When SnGaMn(001) (I4/mmm) (18.3 Å slab) is calculated with r²SCAN (remark: doubtful), the γ_surf is 0.69 J/m².
When the (001) surface of Sr2NiN2 (I4/mmm) is calculated with r2SCAN+rVV10, the γ_surf is 0.84 J/m².
We ran r²SCAN on γ′-Co₃Ta(111) (Co3Ta termination above Co3Ta) and found that its γ_surf is 2.60 J/m².
When AgAsO₃(10-11) (R-3) (12.4 Å slab) is calculated with HISS (remark: doubtful: it includes the strain energy of another functional's geometry), the γ_surf is 0.44 J/m².
We ran EAM (force field) on the (11-20) surface of CoPtNi3 (R3m) (3.9 Å film) and found that its γ_surf is 2.35 J/m².
When the (111) face of HfOS (hafnium oxysulfide) (P2₁3) is calculated with r²SCAN, the γ_surf is 0.90 J/m².
We ran r²SCAN on Al₁₀Cr₂Ca(210) (P4/nmm) (Al (out of 4 Al) termination above Cr (out of CrAl), Al (out of CrAl), 3 Al (out of 4 Al) and 2 Al) and found that its γ_surf is 1.27 J/m².
When Al₄Au₄Ba₃(103) (Immm) is calculated with r²SCAN, the γ_surf is 0.70 J/m².